| crystal | symmetry | method | wavelength (dip in reflectance) [nm] | reflectance (dip in reflectance) [%] |
|---|---|---|---|---|
| PrPdZn | P-62m | r2SCAN | 420 | 43 |
| MgNiSn | F-43m | r2SCAN | 410 | 31 |
| NiMgSi | Pnma | r2SCAN | 400 | 38 |
| orthorhombic CuS | Cmcm | r2SCAN | 660 | 11 |
| CuZrMg2 | P4mm | r2SCAN | 620 | 52 |
| Sn4Pd2Rh | R-3m | r2SCAN | 700 | 53 |
| Ni3Sn2 | R-3m | r2SCAN | 400 | 37 |
| CsCl-type GdAl | Pm-3m | r2SCAN | 490 | 56 |
| Al3CuNb3Si2 | P-62m | r2SCAN | 520 | 39 |
| Sn4ZnAg3Sr2 | P-4m2 | r2SCAN | 610 | 42 |
| AlInAg2Y4 | R-3m | r2SCAN | 390 | 41 |
| Rh2TiSc | P4/mmm | r2SCAN | 510 | 40 |